Formula	Symmetry	Theory	Result
CdHgSSe	P3m1	WC	incompressibility 59 GPa
YGaN2	P3m1	DFT (PBEsol)	elastic tensor component C$_{33}$ 179.3 GPa; elastic tensor component C$_{44}$ 29.99 GPa; ν$_H$ 0.369; longitudinal wave velocity of the polycrystalline aggregate 5.813 km/s; speed of sound (shear waves, polycrystal) 2.651 km/s; Θ$_D$ (elastic) 363.8 K